DFT results

CuCd<sub>2</sub>(PO<sub>4</sub>)<sub>2</sub> (space group No. 2); r2SCAN; electron mass (along a): 15 m_e
aluminum phosphide AlP (space group No. 136); r2SCAN; electron mass (in the ab plane): 0.42 m_e; electron mass (along c): 0.35 m_e
Gd<sub>2</sub>PoS<sub>2</sub> (space group No. 164); r2SCAN+rVV10; electron mass (in the ab plane): 0.94 m_e; electron mass (along c): 1.2 m_e
Li3Ce2NpS6 (space group C2/m); r2SCAN; electron mass (at 11° from [101]): 0.65 m_e; electron mass (along b): 0.72 m_e; electron mass (at 7° from [10−1]): 0.84 m_e
cesium telluride Cs<sub>2</sub>Te (space group No. 62); r2SCAN+rVV10; electron mass (along c): 0.29 m_e; electron mass (along b): 0.29 m_e; electron mass (along a): 0.39 m_e
Sr3US7 (space group No. 44); r2SCAN+rVV10; electron mass (along a): 2.1 m_e; electron mass (along c): 8.3 m_e
Ruddlesden–Popper Nd<sub>2</sub>Ti<sub>2</sub>O<sub>5</sub>S<sub>2</sub>; r2SCAN; electron mass (in the ab plane): 0.62 m_e
TeS<sub>7</sub>Br<sub>2</sub> (space group No. 62); r2SCAN+rVV10; electron mass (along c): 1.6 m_e; electron mass (along b): 1.7 m_e; electron mass (along a): 5.0 m_e
cesium silver calcium bromide Cs<sub>2</sub>AgCaBr<sub>5</sub> (space group No. 36); r2SCAN+rVV10; electron mass (along a): 0.34 m_e; electron mass (along c): 0.41 m_e; electron mass (along b): 0.53 m_e
sodium aluminum arsenide Na<sub>3</sub>AlAs<sub>2</sub> (space group No. 72); r2SCAN; electron mass (along c): 0.16 m_e; electron mass (along a): 0.18 m_e; electron mass (along b): 0.25 m_e
Dy<sub>2</sub>Si<sub>2</sub>O<sub>7</sub> (space group No. 2); r2SCAN; electron mass (normal to the ab plane): 0.53 m_e; electron mass (at 15° from a): 0.57 m_e; electron mass (at 16° from the normal to the ac plane): 0.60 m_e
LiBH<sub>4</sub> (space group No. 40); r2SCAN; electron mass (along c): 0.58 m_e; electron mass (along a): 0.63 m_e; electron mass (along b): 1.2 m_e
Pb<sub>2</sub>CdO<sub>2</sub>I<sub>2</sub> (space group No. 12); r2SCAN+rVV10; electron mass (along b): 0.36 m_e; electron mass (at 10° from a): 0.37 m_e; electron mass (at 10° from the normal to the ab plane): 1.1 m_e
calcium copper fluoride CaCu<sub>2</sub>F<sub>6</sub> (space group No. 12); r2SCAN; electron mass (at 5° from the normal to the ab plane): 38 m_e; electron mass (along b): 42 m_e
CaAsP (space group C2); r2SCAN; electron mass (along b): 0.38 m_e; electron mass (at 3° from the normal to the ab plane): 0.54 m_e; electron mass (at 3° from a): 1.1 m_e
C20H18OS (space group P21); r2SCAN+rVV10; electron mass (at 2° from c): 2.2 m_e; electron mass (at 2° from the normal to the bc plane): 5.8 m_e; electron mass (along b): 6.8 m_e